Within r2SCAN meta-GGA, Ni2Sb3 (nickel antimonide) (space group R-3c) is found to have a field gradient Vzz (Ni) of -1.29 ×10²¹ V/m², a field gradient's asymmetry (Ni) of 0.00, a quadrupole coupling size (Ni) of 5.05 MHz, a highest NQR line (Ni) of 2.53 MHz, a field gradient Vzz (Sb) of 17.0 ×10²¹ V/m² and a field gradient's asymmetry (Sb) of 0.40.

A P substitutional on Al (P(Al)) in LaAlO3 glass (averaged over sites) was studied in HSE06 hybrid DFT (remark: this method failed its lab check; a learned potential made the glass; the carrier often lies away from the defect), where its transition level above valence band (+2/+1) equals 4.58 eV, its transition level below conduction band (+2/+1) equals 0.69 eV, its transition level above valence band (+1/0) equals 2.75 eV and its transition level below conduction band (+1/0) equals 2.51 eV.

ZrSnSe4 (zirconium tin selenide) (space group Pmn21) was studied in r2SCAN+rVV10, where its volume equals 26.4 Å³/atom.

Within r2SCAN+rVV10, cubic ZrN(100)/trigonal SnS2(0001) (remark: this method failed a lab check: work of separation) is found to have a work of separation of 1.72 J/m².